Simulation summary

- Mn$_2$TiTe$_4$ [C2/m, monoclinic]: r2SCAN+SOC theoretical limit of the magnetic energy product (BH)_max 81 kJ/m³, magnetic polarization J (spin only) 0.64 T
- HfNbNi$_2$ [R3m, rhombohedral]: DFT (r2SCAN) (remark: the magnetic order is undecided) net spin moment 0.01 Bohr magnetons per atom
- Hf2Ni2Ir4B [I4/mmm]: DFT (r2SCAN) ε$_2$ at 3 eV excluding the intraband (Drude) term 23, ε$_2$ at 5 eV excluding the intraband (Drude) term 12
- Al$_2$Se$_3$ (aluminium selenide) [Pna2$_1$, orthorhombic], P = 1.5 GPa: PBE0 computed smallest direct gap 2.620 eV [observed: Al2Se3 (wurtzite, P63mc) at ambient pressure: band gap 3.1 eV (298 K)]